{"formula": "K₂HfS₂F₂", "sg": "C2/m", "xc": "the Bethe-Salpeter equation (on r²SCAN's bands)", "BSE binding energy of the lowest singlet exciton [eV]": 0.889, "E(first bright exciton) − E(S_1) [meV]": 0.000, "energy of the first non-dark singlet exciton relative to the lowest singlet [meV]": 0.000, "total oscillator strength of the lowest bright exciton [per nm³]": 2.05, "oscillator strength of the first bright exciton along its strongest polarization direction [per nm³]": 6.2, "singlet–triplet energy gap ΔE_ST [meV]": 125.4}
{"formula": "NaInBr₂", "sg": "R-3m", "xc": "the Bethe-Salpeter equation (on r²SCAN's bands)", "BSE binding energy of the lowest singlet exciton [eV]": 0.424, "E(first bright exciton) − E(S_1) [meV]": 0.000, "total oscillator strength of the lowest bright exciton [per nm³]": 5.74, "oscillator strength of the first bright exciton along its strongest polarization direction [per nm³]": 8.6}
{"formula": "Rb2AuCl", "sg": "P4/mmm", "xc": "the Bethe-Salpeter equation (on r²SCAN's bands)", "BSE binding energy of the lowest singlet exciton [eV]": 0.368, "E(first bright exciton) − E(S_1) [meV]": 0.000, "total oscillator strength of the lowest bright exciton [per nm³]": 1.45, "oscillator strength of the first bright exciton along its strongest polarization direction [per nm³]": 4.3}
{"formula": "RbTlCl2", "sg": "P4/mmm", "xc": "the Bethe-Salpeter equation (on r²SCAN's bands)", "BSE binding energy of the lowest singlet exciton [eV]": 0.252, "E(first bright exciton) − E(S_1) [meV]": 0.000}
{"formula": "ordered Cs₀.₅Rb₀.₅Cl", "sg": "Fm-3m", "xc": "the Bethe-Salpeter equation (on r²SCAN's bands)", "BSE binding energy of the lowest singlet exciton [eV]": 0.818, "E(first bright exciton) − E(S_1) [meV]": 0.000, "energy of the first non-dark singlet exciton relative to the lowest singlet [meV]": 0.000, "total oscillator strength of the lowest bright exciton [per nm³]": 15.51, "oscillator strength of the first bright exciton along its strongest polarization direction [per nm³]": 15.5}
{"formula": "CsGeF₃", "sg": "R3m", "xc": "the Bethe-Salpeter equation (on r²SCAN's bands)", "BSE binding energy of the lowest singlet exciton [eV]": 0.984, "E(first bright exciton) − E(S_1) [meV]": 0.000, "energy of the first non-dark singlet exciton relative to the lowest singlet [meV]": 0.000, "total oscillator strength of the lowest bright exciton [per nm³]": 4.84, "oscillator strength of the first bright exciton along its strongest polarization direction [per nm³]": 7.3, "singlet–triplet energy gap ΔE_ST [meV]": 1201.2}
{"formula": "paratellurite (TeO₂)", "xc": "the Bethe-Salpeter equation (on r²SCAN's bands)", "BSE binding energy of the lowest singlet exciton [eV]": 0.543, "energy of the first non-dark singlet exciton relative to the lowest singlet [meV]": 113, "singlet–triplet energy gap ΔE_ST [meV]": 236.9}
{"formula": "RaAl₂Se₄", "sg": "I422", "xc": "the Bethe-Salpeter equation (on r²SCAN's bands)", "BSE binding energy of the lowest singlet exciton [eV]": 0.256}
{"formula": "Cs₄(N₃)₃Br", "sg": "Im-3", "case": "gap: HSE06", "xc": "the Bethe-Salpeter equation (on r²SCAN's bands)", "BSE binding energy of the lowest singlet exciton [eV]": 2.994, "E(first bright exciton) − E(S_1) [meV]": 2227, "energy of the first non-dark singlet exciton relative to the lowest singlet [meV]": 2227, "singlet–triplet energy gap ΔE_ST [meV]": 1015.1}
{"formula": "Cs₂SiF₆", "sg": "Fm-3m", "case": "gap: HSE06", "xc": "the Bethe-Salpeter equation (on r²SCAN's bands)", "BSE binding energy of the lowest singlet exciton [eV]": 1.672, "E(first bright exciton) − E(S_1) [meV]": 439, "total oscillator strength of the lowest bright exciton [per nm³]": 8.96, "oscillator strength of the first bright exciton along its strongest polarization direction [per nm³]": 9.0}
{"formula": "PbMoO₄", "sg": "P4/nbm", "xc": "the Bethe-Salpeter equation (on r²SCAN's bands)", "BSE binding energy of the lowest singlet exciton [eV]": 0.296, "E(first bright exciton) − E(S_1) [meV]": 0.000, "oscillator strength of the first bright exciton along its strongest polarization direction [per nm³]": 4.0}
{"formula": "NaScO₂", "sg": "Fd-3m", "case": "gap: G0W0", "xc": "the Bethe-Salpeter equation (on r²SCAN's bands)", "BSE binding energy of the lowest singlet exciton [eV]": 0.805, "E(first bright exciton) − E(S_1) [meV]": 441, "energy of the first non-dark singlet exciton relative to the lowest singlet [meV]": 31, "total oscillator strength of the lowest bright exciton [per nm³]": 6.61, "oscillator strength of the first bright exciton along its strongest polarization direction [per nm³]": 6.6, "singlet–triplet energy gap ΔE_ST [meV]": 50.8}
{"formula": "YSiF₇", "sg": "P2₁", "xc": "the Bethe-Salpeter equation (on r²SCAN's bands)", "BSE binding energy of the lowest singlet exciton [eV]": 3.005, "singlet–triplet energy gap ΔE_ST [meV]": 74.3}
{"formula": "SrHgO₂", "sg": "R-3m", "xc": "the Bethe-Salpeter equation (on r²SCAN's bands)", "BSE binding energy of the lowest singlet exciton [eV]": 1.225, "singlet–triplet energy gap ΔE_ST [meV]": 440.5}
{"formula": "Rb₃BN₂", "sg": "C2/c", "case": "gap: HSE06", "xc": "the Bethe-Salpeter equation (on r²SCAN's bands)", "BSE binding energy of the lowest singlet exciton [eV]": 0.529, "singlet–triplet energy gap ΔE_ST [meV]": 92.6}
{"formula": "CsLiBe₂Cl₆", "sg": "P1", "case": "gap: G0W0", "xc": "the Bethe-Salpeter equation (on r²SCAN's bands)", "BSE binding energy of the lowest singlet exciton [eV]": 1.040, "E(first bright exciton) − E(S_1) [meV]": 159, "energy of the first non-dark singlet exciton relative to the lowest singlet [meV]": 48, "total oscillator strength of the lowest bright exciton [per nm³]": 0.17, "oscillator strength of the first bright exciton along its strongest polarization direction [per nm³]": 0.5, "singlet–triplet energy gap ΔE_ST [meV]": 113.8}
{"formula": "Si(PO₄)(OH)", "sg": "C2/c", "case": "gap: G0W0", "xc": "the Bethe-Salpeter equation (on r²SCAN's bands)", "BSE binding energy of the lowest singlet exciton [eV]": 0.794, "energy of the first non-dark singlet exciton relative to the lowest singlet [meV]": 474, "singlet–triplet energy gap ΔE_ST [meV]": 228.5}
{"formula": "Zn(OH)₂", "sg": "P-3m1", "xc": "the Bethe-Salpeter equation (on r²SCAN's bands)", "BSE binding energy of the lowest singlet exciton [eV]": 0.521, "E(first bright exciton) − E(S_1) [meV]": 419, "singlet–triplet energy gap ΔE_ST [meV]": 62.4}
{"formula": "Na₃VOS₃", "sg": "Cmc2₁", "case": "gap: G0W0", "xc": "the Bethe-Salpeter equation (on r²SCAN's bands)", "BSE binding energy of the lowest singlet exciton [eV]": 1.498, "singlet–triplet energy gap ΔE_ST [meV]": 352.8}
{"formula": "Rb2Ga2As2O7", "sg": "P-3m1", "case": "gap: G0W0", "xc": "the Bethe-Salpeter equation (on r²SCAN's bands)", "BSE binding energy of the lowest singlet exciton [eV]": 1.446, "E(first bright exciton) − E(S_1) [meV]": 0.000, "energy of the first non-dark singlet exciton relative to the lowest singlet [meV]": 0.000, "total oscillator strength of the lowest bright exciton [per nm³]": 4.34, "oscillator strength of the first bright exciton along its strongest polarization direction [per nm³]": 6.5, "singlet–triplet energy gap ΔE_ST [meV]": 918.3}
{"formula": "Rb₂SeCl₆", "sg": "Fm-3m", "xc": "the Bethe-Salpeter equation (on r²SCAN's bands)", "BSE binding energy of the lowest singlet exciton [eV]": 0.831, "E(first bright exciton) − E(S_1) [meV]": 100, "total oscillator strength of the lowest bright exciton [per nm³]": 1.95, "oscillator strength of the first bright exciton along its strongest polarization direction [per nm³]": 2.0, "singlet–triplet energy gap ΔE_ST [meV]": 995.6}